Computed values

Q: What does r2SCAN meta-GGA give for LuPt2B [P6222]?
A: The conventional cell volume (12 atoms) is 189.1 Å³ and the volume per atom is 15.76 Å³.

Q: What does PET-OMAD-S (machine-learned potential) give for Sr2NbTiO6 [P4/mmm]?
A: The conventional cell volume (Z = 1) is 124.2 Å³.

Q: What does PET-OMat-S+D3(BJ) (machine-learned potential) give for Ga2SeS [#8]?
A: The unit-cell volume is 735.1 Å³ and the number of formula units Z is 8.

Q: What does PBE0 give for NaOsO3 [Pnma]?
A: The volume of the unit cell is 216.0 Å³ and the number of formula units Z is 4.

Q: What does r2SCAN meta-GGA give for BaSrAl6 [Pmm2]?
A: The unit cell volume is 402.1 Å³ and the number of formula units Z is 2.

Q: What does r2SCAN meta-GGA give for fcc Pd?
A: The unit cell volume is 59.87 Å³ and the number of atoms in the cell is 4.

Q: What does DFT (PBE) give for NiSm2AsP [#194]?
A: The cell volume is 212.7 Å³ and the number of formula units Z is 2.

Q: What does PET-MAD-S 1.6+D3(BJ) (machine-learned potential) give for BiCuPCl [#156]?
A: The volume of the unit cell is 102.1 Å³, the number of formula units Z is 1 and the volume per atom is 25.51 Å³.

Task: estimate the r2SCAN meta-GGA result for Sm2O6S [#15].
Answer: unit cell volume (Z = 4) 450.4 Å³ and volume per atom 12.51 Å³

Q: What does r2SCAN meta-GGA give for CrW3Ta4 [#123]?
A: The unit cell volume (8 atoms) is 130.9 Å³.

Q: What does r2SCAN+rVV10 give for Ga2Ni2Y [#139]?
A: The cell volume V (Z = 2) is 159.6 Å³.

Task: estimate the r2SCAN+rVV10 result for LiP3 [#63].
Answer: unit cell volume 308.2 Å³, number of formula units Z 4 and volume per atom 19.26 Å³

Task: estimate the r2SCAN meta-GGA result for Zn2Sr2Ba [#15].
Answer: unit cell volume 782.2 Å³ and number of formula units Z 4

Q: What does r2SCAN meta-GGA give for Cu5Sb2 [#72]?
A: The cell volume is 426.4 Å³ and the number of formula units Z is 4.

Task: estimate the DFT (PBEsol) result for Zn2SSe [#156].
Answer: unit-cell volume 82.83 Å³ and number of formula units Z 1

Q: What does MACE-MPA-0 (machine-learned potential) give for Cd2Pt [#225]?
A: The conventional cell volume (12 atoms) is 267.5 Å³ and the volume per atom is 22.30 Å³.

Task: estimate the r2SCAN+U result for La2NiPdO6 [R-3].
Answer: volume of the unit cell (hexagonal axes) 366.3 Å³ and number of atoms in the cell 30

Task: estimate the HSE06 hybrid DFT result for Li2HAsS4 [#1].
Answer: cell volume (8 atoms) 160.6 Å³

Task: estimate the PET-MAD-S 1.6 (machine-learned potential) result for PdRb2F2I2 [#25].
Answer: cell volume V 215.8 Å³, number of atoms in the cell 7 and volume per atom 30.83 Å³

Q: What does PET-MAD-S 1.6 (machine-learned potential) give for Zr2Ge [#129]?
A: The unit cell volume is 122.5 Å³ and the number of formula units Z is 2.

Task: estimate the DFT (PBE) result for AlGaInP3 [#156].
Answer: unit cell volume 271.7 Å³ and number of atoms in the cell 12

Task: estimate the r2SCAN meta-GGA result for ZrBe [#63].
Answer: volume of the conventional unit cell (8 atoms) 129.7 Å³ and volume per atom 16.21 Å³

Task: estimate the HSEsol result for CuCd2B2F14 [#2].
Answer: unit cell volume (19 atoms) 252.7 Å³ and volume per atom 13.30 Å³

Task: estimate the rev-vdW-DF2 result for hexagonal FeTe.
Answer: volume of the unit cell 72.17 Å³ and number of atoms in the cell 4